DFT results

We ran r2SCAN0 on Ag2BrI in P4/mmm and found that its unit cell volume is 106.3 Å³ and its number of atoms in the cell is 4.

When KVO3 in Pbcm is calculated with r²SCAN, the unit cell volume is 313.4 Å³, the number of formula units Z is 4 and the volume per atom is 15.67 Å³.

We ran GGA-PBE on ZrTi6Co3Pt18 in P-3m1 and found that its unit cell volume is 422.0 Å³ and its number of formula units Z is 1.

We ran GGA-PBE on BeCrNd3S7 in P6_3, #173 and found that its unit cell volume (24 atoms) is 514.3 Å³.